| compound | space group | theory | spin-splitting energy ΔE (VB) [meV] | linear-in-k valence-band spin-splitting parameter [eV Å] | CB spin splitting [meV] | SOC-induced spin-splitting parameter α (conduction band) [eV Å] |
|---|---|---|---|---|---|---|
| Li2Ca3Cl8 | Cmce | r²SCAN + spin-orbit coupling | 0.00 | 0.00 | 0.00 | 0.00 |